Computed values

At the r2SCAN level, AgBa<sub>2</sub>Ge<sub>4</sub>Pt<sub>3</sub> [P-4m2, tetragonal] shows a barium 5d density of states at the Fermi energy per eV per barium atom of 0.50, a platinum 5d density of states at the Fermi energy per eV per platinum atom of 0.32, a silver 4d density of states at the Fermi energy per eV per silver atom of 0.11, a germanium 4s density of states at the Fermi energy per eV per germanium atom of 0.042 and a germanium 4p density of states at the Fermi energy per eV per germanium atom of 0.58.
According to r2SCAN, C<sub>2</sub>OsU<sub>2</sub> [I4/mmm, tetragonal] has a uranium 6d density of states at the Fermi energy per eV per uranium atom of 0.19, a uranium 5f density of states at the Fermi energy per eV per uranium atom of 0.63, an osmium 5d density of states at the Fermi energy per eV per osmium atom of 0.17 and a carbon 2p density of states at the Fermi energy per eV per carbon atom of 0.044.
At the r2SCAN level, Ga<sub>3</sub>GeNi<sub>4</sub>Sr<sub>2</sub> [P-4m2, tetragonal] shows a strontium 4d density of states at the Fermi energy per eV per strontium atom of 0.39, a nickel 3d density of states at the Fermi energy per eV per nickel atom of 0.64, a gallium 4s density of states at the Fermi energy per eV per gallium atom of 0.064, a gallium 4p density of states at the Fermi energy per eV per gallium atom of 0.42, a germanium 4s density of states at the Fermi energy per eV per germanium atom of 0.027 and a germanium 4p density of states at the Fermi energy per eV per germanium atom of 0.54.
At the r2SCAN level, AlPt<sub>3</sub>Y<sub>2</sub> [P6<sub>3</sub>/mmc, hexagonal] shows an yttrium 4d density of states at the Fermi energy per eV per yttrium atom of 0.51, a platinum 5d density of states at the Fermi energy per eV per platinum atom of 0.20 and an aluminum 3p density of states at the Fermi energy per eV per aluminum atom of 0.63.
At the r2SCAN level, GeLaPtSi<sub>2</sub> [I4mm, tetragonal] shows a lanthanum 5d density of states at the Fermi energy per eV per lanthanum atom of 0.19, a lanthanum 4f density of states at the Fermi energy per eV per lanthanum atom of 0.10, a platinum 5d density of states at the Fermi energy per eV per platinum atom of 0.12, a germanium 4s density of states at the Fermi energy per eV per germanium atom of 0.015, a germanium 4p density of states at the Fermi energy per eV per germanium atom of 0.19 and a silicon 3p density of states at the Fermi energy per eV per silicon atom of 0.18.
At the r2SCAN level, Y3CuSn2 [Pnma] shows an yttrium 4d density of states at the Fermi energy per eV per yttrium atom of 0.84, a copper 3d density of states at the Fermi energy per eV per copper atom of 0.091, a tin 5s density of states at the Fermi energy per eV per tin atom of 0.008 and a tin 5p density of states at the Fermi energy per eV per tin atom of 0.22.
At the r2SCAN level, Al<sub>2</sub>NOTi<sub>4</sub> [P-3m1, trigonal] shows a titanium 3d density of states at the Fermi energy per eV per titanium atom of 1.05, an aluminum 3p density of states at the Fermi energy per eV per aluminum atom of 0.12, an oxygen 2p density of states at the Fermi energy per eV per oxygen atom of 0.18 and a nitrogen 2p density of states at the Fermi energy per eV per nitrogen atom of 0.044.
According to r2SCAN, Pt<sub>5</sub>SiY<sub>3</sub> [Imma, orthorhombic] has an yttrium 4d density of states at the Fermi energy per eV per yttrium atom of 0.53, a platinum 5d density of states at the Fermi energy per eV per platinum atom of 0.21 and a silicon 3p density of states at the Fermi energy per eV per silicon atom of 0.38.
At the r2SCAN level, BNbSnTi [P-6m2, hexagonal] shows a titanium 3d density of states at the Fermi energy per eV per titanium atom of 0.63, a niobium 4d density of states at the Fermi energy per eV per niobium atom of 0.49, a tin 5s density of states at the Fermi energy per eV per tin atom of 0.013, a tin 5p density of states at the Fermi energy per eV per tin atom of 0.15 and a boron 2p density of states at the Fermi energy per eV per boron atom of 0.048.
At the r2SCAN+rVV10 level, In<sub>2</sub>La<sub>6</sub>NO [Fm-3m, cubic] shows a lanthanum 5d density of states at the Fermi energy per eV per lanthanum atom of 0.55, a lanthanum 4f density of states at the Fermi energy per eV per lanthanum atom of 0.060, an indium 5s density of states at the Fermi energy per eV per indium atom of 0.001, an indium 5p density of states at the Fermi energy per eV per indium atom of 0.084, an oxygen 2p density of states at the Fermi energy per eV per oxygen atom of 0.024 and a nitrogen 2p density of states at the Fermi energy per eV per nitrogen atom of 0.022.
At the r2SCAN level, La4AgGa12 [Im-3m] shows a lanthanum 5d density of states at the Fermi energy per eV per lanthanum atom of 0.39, a lanthanum 4f density of states at the Fermi energy per eV per lanthanum atom of 0.12, a silver 4d density of states at the Fermi energy per eV per silver atom of 0.059, a gallium 4s density of states at the Fermi energy per eV per gallium atom of 0.068 and a gallium 4p density of states at the Fermi energy per eV per gallium atom of 0.24.
At the r2SCAN level, Au<sub>2</sub>ZnZr [Pmmn, orthorhombic] shows a zirconium 4d density of states at the Fermi energy per eV per zirconium atom of 0.89, a gold 5d density of states at the Fermi energy per eV per gold atom of 0.090 and a zinc 3d density of states at the Fermi energy per eV per zinc atom of 0.006.
At the r2SCAN level, LaMnFeSi2 [I-4m2] shows a lanthanum 5d density of states at the Fermi energy per eV per lanthanum atom of 0.19, a lanthanum 4f density of states at the Fermi energy per eV per lanthanum atom of 0.032, a manganese 3d density of states at the Fermi energy per eV per manganese atom of 0.21, an iron 3d density of states at the Fermi energy per eV per iron atom of 0.31 and a silicon 3p density of states at the Fermi energy per eV per silicon atom of 0.083.
At the r2SCAN level, Ge<sub>4</sub>Ni<sub>3</sub>RhY<sub>2</sub> [P-4m2, tetragonal] shows an yttrium 4d density of states at the Fermi energy per eV per yttrium atom of 0.57, a nickel 3d density of states at the Fermi energy per eV per nickel atom of 0.39, a rhodium 4d density of states at the Fermi energy per eV per rhodium atom of 0.53, a germanium 4s density of states at the Fermi energy per eV per germanium atom of 0.031 and a germanium 4p density of states at the Fermi energy per eV per germanium atom of 0.27.
According to r2SCAN+rVV10, Ta<sub>2</sub>Te<sub>6</sub>W [C2/m, monoclinic] has a tantalum 5d density of states at the Fermi energy per eV per tantalum atom of 0.30, a tungsten 5d density of states at the Fermi energy per eV per tungsten atom of 0.43, a tellurium 5s density of states at the Fermi energy per eV per tellurium atom of 0.007 and a tellurium 5p density of states at the Fermi energy per eV per tellurium atom of 0.18.
At the r2SCAN level, Hf4Mn2In5 [P2/m] shows a hafnium 5d density of states at the Fermi energy per eV per hafnium atom of 0.56, a manganese 3d density of states at the Fermi energy per eV per manganese atom of 0.73, an indium 5s density of states at the Fermi energy per eV per indium atom of 0.032 and an indium 5p density of states at the Fermi energy per eV per indium atom of 0.21.
According to r2SCAN, Ba3Pt8Au [R3m] has a barium 5d density of states at the Fermi energy per eV per barium atom of 0.31, a platinum 5d density of states at the Fermi energy per eV per platinum atom of 0.64 and a gold 5d density of states at the Fermi energy per eV per gold atom of 0.068.
According to r2SCAN, Nb<sub>2</sub>Rh<sub>3</sub>Ti [Cmmm, orthorhombic] has a titanium 3d density of states at the Fermi energy per eV per titanium atom of 1.32, a niobium 4d density of states at the Fermi energy per eV per niobium atom of 0.78 and a rhodium 4d density of states at the Fermi energy per eV per rhodium atom of 0.39.
According to r2SCAN, Ba<sub>2</sub>Bi<sub>2</sub>Mn<sub>3</sub>O<sub>2</sub> [I4/mmm, tetragonal] has a barium 5d density of states at the Fermi energy per eV per barium atom of 0.064, a manganese 3d density of states at the Fermi energy per eV per manganese atom of 0.16, a bismuth 6s density of states at the Fermi energy per eV per bismuth atom of 0.003, a bismuth 6p density of states at the Fermi energy per eV per bismuth atom of 0.004 and an oxygen 2p density of states at the Fermi energy per eV per oxygen atom of 0.031.
At the r2SCAN+rVV10 level, AgBa<sub>2</sub>Bi<sub>4</sub>Rh<sub>3</sub> [P-4m2, tetragonal] shows a barium 5d density of states at the Fermi energy per eV per barium atom of 0.47, a rhodium 4d density of states at the Fermi energy per eV per rhodium atom of 0.86, a silver 4d density of states at the Fermi energy per eV per silver atom of 0.089, a bismuth 6s density of states at the Fermi energy per eV per bismuth atom of 0.056 and a bismuth 6p density of states at the Fermi energy per eV per bismuth atom of 0.52.
According to r2SCAN, B<sub>4</sub>CrNb [Immm, orthorhombic] has a niobium 4d density of states at the Fermi energy per eV per niobium atom of 0.42, a chromium 3d density of states at the Fermi energy per eV per chromium atom of 0.85 and a boron 2p density of states at the Fermi energy per eV per boron atom of 0.072.
According to r2SCAN, Hf<sub>4</sub>Ir<sub>5</sub>Zn [P4/mmm, tetragonal] has a hafnium 5d density of states at the Fermi energy per eV per hafnium atom of 0.44, an iridium 5d density of states at the Fermi energy per eV per iridium atom of 0.48 and a zinc 3d density of states at the Fermi energy per eV per zinc atom of 0.007.
At the r2SCAN level, Hf<sub>6</sub>PdRh<sub>5</sub> [Immm, orthorhombic] shows a hafnium 5d density of states at the Fermi energy per eV per hafnium atom of 0.67, a rhodium 4d density of states at the Fermi energy per eV per rhodium atom of 0.48 and a palladium 4d density of states at the Fermi energy per eV per palladium atom of 0.17.
At the r2SCAN level, Au<sub>4</sub>In<sub>4</sub>Mg<sub>3</sub> [Immm, orthorhombic] shows a gold 5d density of states at the Fermi energy per eV per gold atom of 0.065, an indium 5s density of states at the Fermi energy per eV per indium atom of 0.11 and an indium 5p density of states at the Fermi energy per eV per indium atom of 0.42.
According to r2SCAN, Ba<sub>2</sub>PPt<sub>8</sub> [Amm2, orthorhombic] has a barium 5d density of states at the Fermi energy per eV per barium atom of 0.12, a platinum 5d density of states at the Fermi energy per eV per platinum atom of 0.38 and a phosphorus 3p density of states at the Fermi energy per eV per phosphorus atom of 0.21.
At the r2SCAN level, Au<sub>3</sub>Ca<sub>2</sub>In [Imm2, orthorhombic] shows a calcium 3d density of states at the Fermi energy per eV per calcium atom of 0.43, a gold 5d density of states at the Fermi energy per eV per gold atom of 0.073, an indium 5s density of states at the Fermi energy per eV per indium atom of 0.071 and an indium 5p density of states at the Fermi energy per eV per indium atom of 0.90.
At the r2SCAN level, Ni<sub>2</sub>RhSb [P4/mmm, tetragonal] shows a nickel 3d density of states at the Fermi energy per eV per nickel atom of 0.68, a rhodium 4d density of states at the Fermi energy per eV per rhodium atom of 0.49, an antimony 5s density of states at the Fermi energy per eV per antimony atom of 0.006 and an antimony 5p density of states at the Fermi energy per eV per antimony atom of 0.15.
According to r2SCAN+rVV10, La<sub>4</sub>ScTe<sub>8</sub>Y<sub>3</sub> [R-3m, rhombohedral] has a lanthanum 5d density of states at the Fermi energy per eV per lanthanum atom of 0.96, a lanthanum 4f density of states at the Fermi energy per eV per lanthanum atom of 0.24, an yttrium 4d density of states at the Fermi energy per eV per yttrium atom of 0.81, a scandium 3d density of states at the Fermi energy per eV per scandium atom of 1.42, a tellurium 5s density of states at the Fermi energy per eV per tellurium atom of 0.006 and a tellurium 5p density of states at the Fermi energy per eV per tellurium atom of 0.076.
At the r2SCAN level, Sr2Ir4GaSi3 [P-4m2] shows a strontium 4d density of states at the Fermi energy per eV per strontium atom of 0.32, an iridium 5d density of states at the Fermi energy per eV per iridium atom of 0.34, a gallium 4s density of states at the Fermi energy per eV per gallium atom of 0.062, a gallium 4p density of states at the Fermi energy per eV per gallium atom of 0.34 and a silicon 3p density of states at the Fermi energy per eV per silicon atom of 0.28.
At the r2SCAN+U level, Ca<sub>2</sub>IrMnO<sub>6</sub> [C2/m, monoclinic] shows a calcium 3d density of states at the Fermi energy per eV per calcium atom of 0.017, a manganese 3d density of states at the Fermi energy per eV per manganese atom of 0.044, an iridium 5d density of states at the Fermi energy per eV per iridium atom of 0.70 and an oxygen 2p density of states at the Fermi energy per eV per oxygen atom of 0.081.
At the r2SCAN level, AuPd<sub>9</sub>Zr<sub>2</sub> [P4/mmm, tetragonal] shows a zirconium 4d density of states at the Fermi energy per eV per zirconium atom of 0.23, a palladium 4d density of states at the Fermi energy per eV per palladium atom of 0.22 and a gold 5d density of states at the Fermi energy per eV per gold atom of 0.17.
According to r2SCAN+U, Am<sub>5</sub>O<sub>12</sub>V<sub>2</sub> [C2/m, monoclinic] has an americium 6d density of states at the Fermi energy per eV per americium atom of 0.040, an americium 5f density of states at the Fermi energy per eV per americium atom of 1.30, a vanadium 3d density of states at the Fermi energy per eV per vanadium atom of 0.28 and an oxygen 2p density of states at the Fermi energy per eV per oxygen atom of 0.11.